Calculated properties

Task: estimate the r2SCAN with spin–orbit coupling result for P₃Pd₃Sr₂ (Immm) (remark: The undoped crystal's own electrons and holes change the coefficient by 10 μV/K or more up to 10²¹ per cm³ at 300 K, up to 10²¹ at 600 K and up to 10²¹ at 900 K, and the second set's often at heavier doping and lower temperature too. Those values, of which some even have their sign reversed, hang on the overlap, and on giving electrons and holes the same relaxation time. r2SCAN can close a real gap).
Answer: Seebeck coefficient S (undoped, DOS scattering, 300 K) -16 μV/K, Seebeck coefficient S (undoped, DOS scattering, 600 K) -30 μV/K and Seebeck coefficient S (undoped, DOS scattering, 900 K) -36 μV/K

Q: What does r2SCAN give for F₆GaMgTl (Imma)?
A: The Vzz at the Tl nucleus is -8.28 ×10²¹ V/m², the ηQ(Tl) is 0.17, the Vzz at the Mg nucleus is -1.01 ×10²¹ V/m², the ηQ(Mg) is 0.18, the absolute value of the nuclear quadrupole coupling constant of magnesium is 4.86 MHz and the highest nuclear quadrupole resonance frequency of magnesium is 1.45 MHz.

Task: estimate the r2SCAN result for CuNbTe₂ (P2₁/m).
Answer: compression modulus 70 GPa

Task: estimate the r2SCAN result for AsCdInMgSe₂ (P6₃mc).
Answer: calculated minimum vertical gap between the valence and conduction bands 0.99 eV